| Compound | Space group | Case | Functional | Remark | Result |
|---|---|---|---|---|---|
| strontium hydroxide | Pnma, no. 62 | Sr_i defect | r²SCAN with HSE06 band edges | further charges may be stable | number of unpaired electrons (q = +2) 0.00; number of unpaired electrons (q = +1) 1; number of unpaired electrons (q = 0) 0.00 |
| Zr3Pd2Cu | P4/mmm, no. 123 | - | r²SCAN | - | size of the Cu NMR quadrupolar coupling C_Q 8.59 MHz; Cu NQR frequency ν_NQR (highest line) 4.30 MHz |
| NaCaGdF6 | P3 | - | r²SCAN | - | average QTAIM charge of Na 0.91 e; average QTAIM charge of Ca 1.70 e; average QTAIM charge of Gd 2.34 e; average QTAIM charge of F -0.82 e |
| C22H24CoN4O8 | P-1, no. 2 | - | r²SCAN+rVV10 | - | Pugh's ductility index (B/G) 2.60; v_l 4.42 km s⁻¹; transverse acoustic velocity 2.23 km s⁻¹; average sound velocity 2.50 km s⁻¹; characteristic Debye temperature Θ 354 K; minimum lattice thermal conductivity κ_min 1.1 W/m-K |
| La3Ni3Zn | Cmcm, no. 63 | (0 0 1) face, NM calculation | r²SCAN | - | surface formation energy 0.83 J m⁻² |
| Ti2Nb5 | I4/mmm, no. 139 | - | r²SCAN | - | plasma frequency ω_p 4.97 eV; root mean square (RMS) electron velocity on the Fermi surface 3.48 ×10⁵ m/s; electrical resistivity times electron MFP 7.49 ×10⁻¹⁶ Ω m²; smallest principal plasma frequency 3.06 eV; Drude plasma energy (maximum over directions) 5.69 eV; product of resistivity and electron mean free path along the most favourable axis 5.76 ×10⁻¹⁶ Ω m² |
| Pt8ReO4(PO4)(SO4)6 | P-4 | (100) surface | r²SCAN | may be polar | surface formation energy 0.55 J m⁻² |
| α-nickel molybdate | - | - | r²SCAN | - | V/N 12.1 Å³/atom |
| RbC8 | Fddd | electrons | HSE06 + SOC | - | absolute Seebeck coefficient S(T = 600 K) at doping level N = 1e+18 cm⁻³ -11 μV K⁻¹; absolute Seebeck coefficient S(T = 600 K) at doping level N = 1e+19 cm⁻³ -11 μV K⁻¹; absolute Seebeck coefficient S(T = 600 K) at doping level N = 1e+20 cm⁻³ -10 μV K⁻¹ |
| SrSbSe2F | P4/nmm, no. 129 | n-type carriers | HSE06 + SOC | - | absolute Seebeck coefficient S(T = 900 K) at doping level N = 1e+18 cm⁻³ -18 μV K⁻¹; absolute Seebeck coefficient S(T = 900 K) at doping level N = 1e+19 cm⁻³ -37 μV K⁻¹; absolute Seebeck coefficient S(T = 900 K) at doping level N = 1e+20 cm⁻³ -143 μV K⁻¹; absolute Seebeck coefficient S(T = 900 K) at doping level N = 1e+21 cm⁻³ -115 μV K⁻¹ |
| Mg2Sn2As3P | C2, no. 5 | - | r²SCAN and r²SCAN+rVV10 | signs depend on the cell's orientation | electronic part of the linear electro-optic coefficient r61 -3.43 pm/V; electronic part of the linear electro-optic coefficient r43 3.18 pm/V; electronic part of the linear electro-optic coefficient r12 -3.28 pm/V; electronic part of the linear electro-optic coefficient r32 3.06 pm/V; electronic part of the linear electro-optic coefficient r41 2.90 pm/V; electronic part of the linear electro-optic coefficient r63 2.58 pm/V |
| CaNi2Ga | R-3m, no. 166 | - | r²SCAN | - | stiffness coefficient c11 169 GPa; stiffness coefficient c12 59.2 GPa; stiffness coefficient c13 67.2 GPa; stiffness coefficient c33 200 GPa; stiffness coefficient c44 45.1 GPa; stiffness coefficient c14 5.7 GPa |